Calculated properties

When CoVO4 in Cmcm, orthorhombic (temperature: 1200) is calculated with PET-MAD corrected by r2SCAN+U, by classical dynamics at 300 K, the coefficient of linear thermal expansion (CLTE) at 300 K from MD simulations using a DFT-corrected machine-learning potential is 6.8 ×10⁻⁶ K⁻¹.